## orthorhombic Ba₁₀TiRu₄O₂₀ (barium titanium ruthenium oxide) (Fmm2)
r²SCAN results
ΔE_hull: 3 meV atom⁻¹
cohesive energy E_c: 5.55 eV per atom
N(E_F): 0.24 per eV per atom
Sommerfeld parameter γ from the bare DOS at E_F: 19.9 mJ/(mol K²)
theoretical density: 6.64 g/cc

## WNi2Rh (Pmmn)
r²SCAN results
ΔE_hull: 41 meV atom⁻¹
cohesive energy E_c: 5.79 eV per atom
N(E_F): 0.90 per eV per atom
Sommerfeld parameter γ from the bare DOS at E_F: 8.48 mJ/(mol K²)
theoretical density: 13.45 g/cc
energy of formation including the spin-orbit interaction: -0.103 eV per atom

## tetragonal FeSb₂ (iron antimonide) (I4/mcm)
r²SCAN results
ΔE_hull: 247 meV atom⁻¹
cohesive energy E_c: 3.00 eV per atom
N(E_F): 0.45 per eV per atom
Sommerfeld parameter γ from the bare DOS at E_F: 3.15 mJ/(mol K²)
theoretical density: 8.07 g/cc
energy of formation including the spin-orbit interaction: 0.251 eV per atom
expt.: FeSb2 (Pnnm): formation enthalpy -15.1 kJ/mol (298 K); FeSb2 (seinajokite, marcasite type, Pnnm): density 8.27 g/cm³

## Y5PtGa2 (I4/mcm)
r²SCAN results
ΔE_hull: 61 meV atom⁻¹
cohesive energy E_c: 4.72 eV per atom
N(E_F): 0.77 per eV per atom
Sommerfeld parameter γ from the bare DOS at E_F: 14.48 mJ/(mol K²)
theoretical density: 6.43 g/cc
energy of formation including the spin-orbit interaction: -0.720 eV per atom

## Ba2Pd2Si (Fdd2)
r²SCAN results
ΔE_hull: 38 meV atom⁻¹
cohesive energy E_c: 4.07 eV per atom
N(E_F): 0.10 per eV per atom
Sommerfeld parameter γ from the bare DOS at E_F: 1.20 mJ/(mol K²)
theoretical density: 6.61 g/cc

## orthorhombic PuKTeCl₂ (Cmcm)
r²SCAN+rVV10 results
ΔE_hull: 60 meV atom⁻¹
cohesive energy E_c: 3.98 eV per atom
N(E_F): 0.07 per eV per atom
Sommerfeld parameter γ from the bare DOS at E_F: 0.85 mJ/(mol K²)
theoretical density: 4.92 g/cc
energy of formation including the spin-orbit interaction: -2.016 eV per atom

## orthorhombic intermetallic Cu₂Au₇Al₂ (Immm)
r²SCAN results
ΔE_hull: 53 meV atom⁻¹
cohesive energy E_c: 3.69 eV per atom
N(E_F): 0.26 per eV per atom
Sommerfeld parameter γ from the bare DOS at E_F: 6.8 mJ/(mol K²)
theoretical density: 14.44 g/cc
energy of formation including the spin-orbit interaction: -0.168 eV per atom

## Cu3GeCl2F6 (C2/m)
r²SCAN+U results
ΔE_hull: 67 meV atom⁻¹
N(E_F): 0.20 per eV per atom
Sommerfeld parameter γ from the bare DOS at E_F: 5.6 mJ/(mol K²)
theoretical density: 4.44 g/cc

## rhombohedral AuSn₂S (gold tin sulfide) (R3̄m)
r²SCAN results
ΔE_hull: 102 meV atom⁻¹
cohesive energy E_c: 3.43 eV per atom
N(E_F): 0.39 per eV per atom
Sommerfeld parameter γ from the bare DOS at E_F: 3.68 mJ/(mol K²)
theoretical density: 8.46 g/cc
energy of formation including the spin-orbit interaction: -0.203 eV per atom

## monoclinic Tl₂CoCr₂Se₆ (thallium cobalt chromium selenide) (C2/m)
r²SCAN results
ΔE_hull: 41 meV atom⁻¹
cohesive energy E_c: 3.40 eV per atom
N(E_F): 0.32 per eV per atom
Sommerfeld parameter γ from the bare DOS at E_F: 8.2 mJ/(mol K²)
theoretical density: 6.67 g/cc
energy of formation including the spin-orbit interaction: -0.554 eV per atom

## cubic LaInB₁₂ (lanthanum indium boride) (Fm3̄m)
r²SCAN results
ΔE_hull: 85 meV atom⁻¹
cohesive energy E_c: 5.99 eV per atom
N(E_F): 0.07 per eV per atom
Sommerfeld parameter γ from the bare DOS at E_F: 2.2 mJ/(mol K²)
theoretical density: 4.30 g/cc

## monoclinic intermetallic Ca₃Y₂Pt₄ (P2₁/c)
r²SCAN results
ΔE_hull: 48 meV atom⁻¹
cohesive energy E_c: 5.19 eV per atom
N(E_F): 0.44 per eV per atom
Sommerfeld parameter γ from the bare DOS at E_F: 9.36 mJ/(mol K²)
theoretical density: 8.63 g/cc
energy of formation including the spin-orbit interaction: -1.014 eV per atom

## monoclinic intermetallic AgInGa₁₁ (C2/m)
r²SCAN results
ΔE_hull: 162 meV atom⁻¹
cohesive energy E_c: 2.65 eV per atom
N(E_F): 0.37 per eV per atom
Sommerfeld parameter γ from the bare DOS at E_F: 11.4 mJ/(mol K²)
theoretical density: 6.49 g/cc

## tetragonal intermetallic Ca₂Pd₅Sn (I4mm)
r²SCAN results
ΔE_hull: 71 meV atom⁻¹
cohesive energy E_c: 4.13 eV per atom
N(E_F): 0.25 per eV per atom
Sommerfeld parameter γ from the bare DOS at E_F: 4.80 mJ/(mol K²)
theoretical density: 8.41 g/cc
energy of formation including the spin-orbit interaction: -0.630 eV per atom

## tetragonal intermetallic Y₂ZnGa₅ (I4mm)
r²SCAN results
ΔE_hull: 89 meV atom⁻¹
cohesive energy E_c: 3.50 eV per atom
N(E_F): 0.29 per eV per atom
Sommerfeld parameter γ from the bare DOS at E_F: 5.36 mJ/(mol K²)
theoretical density: 6.48 g/cc

## tetragonal AlInCu₂Rh₂Zr₂ (P4̄m2)
r²SCAN results
ΔE_hull: 72 meV atom⁻¹
cohesive energy E_c: 5.10 eV per atom
N(E_F): 0.64 per eV per atom
Sommerfeld parameter γ from the bare DOS at E_F: 12.16 mJ/(mol K²)
theoretical density: 8.47 g/cc